[r2SCAN] L12 YAl3: unit cell volume (Z = 1) = 76.28 Å³
[r2SCAN] Zr2NiP (space group P21/m): unit cell volume (Z = 2) = 133.6 Å³